When Al6O3(PO4)4 (C2) is calculated with PBE0, the magnetic moment per formula unit is 0.00 μB.

We ran r2SCAN meta-GGA on LiTaW3Se2S6 (P6_3/mmc) and found that its magnetic moment per formula unit is 0.00 μB.

We ran WC on TiNbO4 (I-4m2) and found that its magnetic moment per formula unit is 0.55 μB.

We ran DFT (PBEsol) on BaLaFeAsO6 (Cm) (remark: another spin order may be lower) and found that its magnetic moment per formula unit is 4.06 μB.

We ran DFT (PBE) on MnCoNi6 (P4/mmm) and found that its magnetic moment per formula unit is 9.17 μB.

When NaAcSe2 (R-3m) is calculated with r2SCAN meta-GGA, the magnetic moment per formula unit is 0.00 μB.

We ran r2SCAN+U on GeO2 (germanium(IV) oxide) (P-3m1) and found that its magnetic moment per formula unit is 0.00 μB.

We ran HSE06 hybrid DFT on GdAu2In (Fm-3m) (remark: other calculations of this phase find no net moment) and found that its magnetic moment per formula unit is 7.18 μB.

We ran r2SCAN meta-GGA on GdCuMnGe2 (I-4m2) (remark: another spin order may be lower) and found that its magnetic moment per formula unit is 10.89 μB.

We ran r2SCAN+rVV10 on Sr2SnWO6 (R-3) and found that its magnetic moment per formula unit is 0.00 μB.

When CsCuO (Cmcm) is calculated with r2SCAN+rVV10, the magnetic moment per formula unit is 0.00 μB.

We ran r2SCAN meta-GGA on beta-Mn3Al9Si and found that its magnetic moment per formula unit is 5.32 μB.

We ran r2SCAN+rVV10 on Zr2Ti3PtSb3 (P63/mcm) and found that its magnetic moment per formula unit is 0.00 μB.

We ran BEEF-vdW on VAu4 (C2/m) and found that its magnetic moment per formula unit is 0.00 μB.

When Cs2Se (dicesium selenide) (Fm-3m) is calculated with r2SCAN meta-GGA, the magnetic moment per formula unit is 0.00 μB.

We ran r2SCAN meta-GGA on Ti3Nb2C (I4/mmm) and found that its magnetic moment per formula unit is 0.00 μB.